DFT results

| compound | functional | remark | result |
|---|---|---|---|
| Sc₂O₃ (110)/AlInP₂ (112) [zincblende (110)] heterojunction | r2SCAN+rVV10 with HSE06 band edges | - | valence band offset Ev(Sc₂O₃) − Ev(AlInP₂) -2.07 eV; conduction band offset Ec(Sc₂O₃) − Ec(AlInP₂) 1.43 eV |
| Ba₃P₄ (010)/CuInTe₂ (103) heterojunction | r2SCAN+rVV10 with HSE06 band edges | - | valence band offset Ev(Ba₃P₄) − Ev(CuInTe₂) -0.27 eV; conduction band offset Ec(Ba₃P₄) − Ec(CuInTe₂) -0.03 eV |
| ZnGeO₃ (0001)/PbS (111) heterojunction | r2SCAN+rVV10 with HSE06 band edges | - | valence band offset Ev(ZnGeO₃) − Ev(PbS) -3.20 eV |
| InGa₃N₄ (010) [wurtzite (11-20)]/MgBe₂N₂ (0001) heterojunction | r2SCAN+rVV10 with HSE06 band edges | - | valence band offset Ev(InGa₃N₄) − Ev(MgBe₂N₂) 0.01 eV; conduction band offset Ec(InGa₃N₄) − Ec(MgBe₂N₂) -3.23 eV |
| P21/c Pb2O3(100) on F-43m ZnSe(110) | r2SCAN+rVV10 with HSE06 band edges | - | valence band offset Ev(Pb₂O₃) − Ev(ZnSe) -1.29 eV; conduction band offset Ec(Pb₂O₃) − Ec(ZnSe) -1.64 eV |
| ZnGeP₂ (100)/CdP₂ (100) heterojunction | r2SCAN+rVV10 with HSE06 band edges | - | valence band offset Ev(ZnGeP₂) − Ev(CdP₂) 0.230 eV; conduction band offset Ec(ZnGeP₂) − Ec(CdP₂) -0.0201 eV |
| NaCl (100)/Cu₃NbSe₄ (110) heterojunction, lattice match 3 | r2SCAN+rVV10 with HSE06 band edges | - | valence band offset Ev(NaCl) − Ev(Cu₃NbSe₄) -3.54 eV; conduction band offset Ec(NaCl) − Ec(Cu₃NbSe₄) 0.999 eV |
| Cmce P(010) on R-3m NiCl2(0001) | r2SCAN+rVV10 with HSE06 band edges | - | valence band offset Ev(P) − Ev(NiCl₂) 3.01 eV; conduction band offset Ec(P) − Ec(NiCl₂) -0.836 eV |
| AlP (110)/Bi₂O₂Se (103) heterojunction | r2SCAN+rVV10 with HSE06 band edges | - | valence band offset Ev(AlP) − Ev(Bi₂O₂Se) -0.15 eV |
| Zn₃Mo₂O₉ (001)/InSe (0001) [P-6m2] heterojunction | r2SCAN+rVV10 with HSE06 band edges | - | valence band offset Ev(Zn₃Mo₂O₉) − Ev(InSe) -1.48 eV; conduction band offset Ec(Zn₃Mo₂O₉) − Ec(InSe) 1.83 eV |
| BeO (10-10)/AlGaN₂ (010) [wurtzite (10-10)] heterojunction | r2SCAN+rVV10 with HSE06 band edges | - | valence band offset Ev(BeO) − Ev(AlGaN₂) -1.71 eV; conduction band offset Ec(BeO) − Ec(AlGaN₂) 3.50 eV |
| NdS₂ (100)/MgSe (100) heterojunction | r2SCAN+rVV10 with HSE06 band edges | 4f levels left out | valence band offset Ev(NdS₂) − Ev(MgSe) -0.169 eV; conduction band offset Ec(NdS₂) − Ec(MgSe) -1.69 eV |